Calculated properties

r2SCAN+rVV10 run on Sn2TaSe6 [C2/m] finished: reflectance (450 nm) = 31 %, reflectance (550 nm) = 33 %, reflectance (633 nm) = 38 %, reflectance (650 nm) = 38 %
r2SCAN run on Y3Pt4In2 [C2/m] finished: reflectance (450 nm) = 43 %, reflectance (550 nm) = 46 %, reflectance (633 nm) = 56 %, reflectance (650 nm) = 58 %